Calculated properties

| crystal | symmetry | system | method | remark | result |
|---|---|---|---|---|---|
| Fe7Pd | Im-3m | - | PBEsol | - | density of states within about 0.2 eV of the Fermi level 0.808 states/eV per atom; spin polarisation near the Fermi level -25.39 %; largest spin moment on one atom 2.695 μB |
| Ru$_2$TbGeC | Cmcm | - | r²SCAN | - | density of states within about 0.2 eV of the Fermi level 0.498 states/eV per atom; spin polarisation near the Fermi level -3.90 %; largest spin moment on one atom 5.990 μB |
| Al$_2$PdFe | P4/mmm | fixed FeNiAl$_2$ cell | PBEsol | - | density of states within about 0.2 eV of the Fermi level 0.251 states/eV per atom; mean Fermi velocity 5.291 10⁵ m/s |
| Sn$_4$Al$_2$Sr$_3$ | C2/m | - | HSE06 | - | density of states within about 0.2 eV of the Fermi level 0.067 states/eV per atom |
| AsP | C2/m | sheet, 5 ML | rVV10 | - | density of states within about 0.2 eV of the Fermi level 0.111 states/eV per atom |
| ZnSr$_4$ | I4/mmm | +2.4% biaxial strain parallel to (100), zero out-of-plane strain | LDA | - | density of states within about 0.2 eV of the Fermi level 0.766 states/eV per atom; energy relative to the unstrained cell 8.370 meV/atom; mean in-plane stress, positive in tension 1.477 GPa |
| Zn$_5$SSe$_2$Te$_2$ | I4mm | - | r²SCAN | - | density of states within about 0.2 eV of the Fermi level 0.149 states/eV per atom |
| Nb2Pt | I4/mcm | at 6 GPa | r²SCAN | - | density of states within about 0.2 eV of the Fermi level 0.864 states/eV per atom |
| Al$_2$Ga$_3$Y | P-3m1 | (10-10) surface, slab thickness = 7.8 Å | r²SCAN | - | density of states within about 0.2 eV of the Fermi level 0.326 states/eV per atom |
| Fr$_2$N$_2$Br | C2/m | - | PBEsol | - | density of states within about 0.2 eV of the Fermi level 0.595 states/eV per atom |
| Li2MoBr6 | R-3 | - | r2SCAN+rVV10 | - | density of states within about 0.2 eV of the Fermi level 0.444 states/eV per atom; spin polarisation near the Fermi level 100 %; largest spin moment on one atom 1.719 μB |
| 1T-vanadium ditelluride | P-3m1 | (0001)-plane biaxial strain: -1.5% | r2SCAN+D3(BJ) | - | density of states within about 0.2 eV of the Fermi level 0.679 states/eV per atom; mean Fermi velocity 2.366 10⁵ m/s; spin polarisation near the Fermi level 73.79 %; largest spin moment on one atom 1.614 μB; energy relative to the unstrained cell 3.005 meV/atom; mean in-plane stress, positive in tension -1.057 GPa |
| MoSi | P2$_1$3 | - | vdW-DF-C09 | - | density of states within about 0.2 eV of the Fermi level 0.679 states/eV per atom |
| Co$_2$Y$_4$Mg$_3$ | P2/m | +0.75% strain applied along the [100] axis | PBEsol | - | density of states within about 0.2 eV of the Fermi level 0.888 states/eV per atom; energy relative to the unstrained cell 0.063 meV/atom; uniaxial stress, positive in tension 0.210 GPa |
| CuCs$_2$Cl$_3$Br | I4mm | - | PBEsol | - | density of states within about 0.2 eV of the Fermi level 0.479 states/eV per atom |
| full-Heusler TiMn2Ge | Fm-3m | (110) surface, 4.1 Å film | PBEsol | doubtful | density of states within about 0.2 eV of the Fermi level 0.713 states/eV per atom; spin polarisation near the Fermi level -28.42 %; largest spin moment on one atom 2.023 μB |
| ZnRh$_2$Ge | Fm-3m | - | rSCAN | - | density of states within about 0.2 eV of the Fermi level 0.469 states/eV per atom; mean Fermi velocity 4.230 10⁵ m/s |
| Y$_2$NO | R-3m | (10-10) surface, slab thickness = 9.8 Å | HISS | - | density of states within about 0.2 eV of the Fermi level 0.211 states/eV per atom |
| CuSrSi | P6$_3$/mmc | - | LDA | doubtful: the average over energy may be far from the value at the Fermi level itself, and can even change the other way | density of states within about 0.2 eV of the Fermi level 0.682 states/eV per atom |
| W$_2$V$_2$C$_3$ | Imm2 | - | HSE06 | - | density of states within about 0.2 eV of the Fermi level 0.393 states/eV per atom |
| half-Heusler BiNiEr | - | - | LDA | - | density of states within about 0.2 eV of the Fermi level 3.675 states/eV per atom; mean Fermi velocity 0.515 10⁵ m/s; spin polarisation near the Fermi level -92.59 %; largest spin moment on one atom 2.547 μB |
| Pd$_4$Pt$_2$ZrHf | P4/mmm | (110)-plane biaxial strain: -0.8% | AM05 | doubtful: the average over energy may be far from the value at the Fermi level itself, and can even change the other way | density of states within about 0.2 eV of the Fermi level 0.278 states/eV per atom |
| IrPdHf$_2$ | Fm-3m | - | HSE06 | - | density of states within about 0.2 eV of the Fermi level 0.594 states/eV per atom |
| Ni$_4$Co | I4/m | (001) surface, slab thickness = 6.9 Å | r²SCAN | - | density of states within about 0.2 eV of the Fermi level 1.120 states/eV per atom; spin polarisation near the Fermi level -74.79 %; largest spin moment on one atom 2.129 μB |
| Y3Ru2Zn4 | C2/m | +1% biaxial strain in the (001) plane | HSEsol | - | density of states within about 0.2 eV of the Fermi level 0.428 states/eV per atom; energy relative to the unstrained cell 1.333 meV/atom; mean in-plane stress, positive in tension 1.106 GPa |
| Mn2Co3Ge | P-3m1 | - | SCAN | - | density of states within about 0.2 eV of the Fermi level 0.366 states/eV per atom; spin polarisation near the Fermi level 78.90 %; largest spin moment on one atom 3.126 μB |
| TaS$_2$ (tantalum disulfide) | R-3m | -2% strain applied along the [0001] axis | rev-vdW-DF2 | - | density of states within about 0.2 eV of the Fermi level 0.510 states/eV per atom; energy relative to the unstrained cell 1.583 meV/atom; uniaxial stress, positive in tension -1.218 GPa |
| AuAgO$_2$ | Pmmm | fixed AgCuO$_2$ cell | r²SCAN | - | density of states within about 0.2 eV of the Fermi level 0.237 states/eV per atom; mean Fermi velocity 3.503 10⁵ m/s; Drude plasma energy (mean over directions) 2.572 eV; resistivity times mean free path, ρλ (mean over directions) 29.96 10⁻¹⁶ Ω m² |
| Al$_4$Pt$_2$RhRu | P4mm | (110) surface, slab thickness = 8.7 Å | r2SCAN+SOC | - | density of states within about 0.2 eV of the Fermi level 0.304 states/eV per atom |
| GaSc$_2$C | P6$_3$/mmc | - | HSE06 | - | density of states within about 0.2 eV of the Fermi level 0.328 states/eV per atom |
| Fe$_2$Si (diiron silicide) | P-3m1 | +1.6% strain applied along the [0001] axis | LDA | - | density of states within about 0.2 eV of the Fermi level 0.656 states/eV per atom; spin polarisation near the Fermi level 38.32 %; largest spin moment on one atom 2.434 μB; magnetocrystalline anisotropy (positive for an easy axis) -0.040 meV/atom; magnetocrystalline anisotropy per volume (positive for an easy axis) -0.634 MJ/m³; orbital moment of the most magnetic element 0.016 μB |
| BiVNbTi | I4/mmm | (100)-plane biaxial strain: -1% | LDA | - | density of states within about 0.2 eV of the Fermi level 0.822 states/eV per atom |